Q: What does r2SCAN+rVV10 give for C3Sb4 (P321)?
A: The unit cell volume (14 atoms) is 320.7 Å³.

Q: What does PBEsol give for CoGe4Hf4Ni3 (I-42m)?
A: The unit cell volume is 361.0 Å³ and the number of formula units Z is 2.

Q: What does MS-B86bl give for AlGa2InSb4 (I-4)?
A: The unit cell volume is 494.0 Å³ and the number of formula units Z is 2.

Q: What does HSE06 give for Ag3C6K2Na (C2/m)?
A: The unit cell volume (Z = 2) is 551.4 Å³.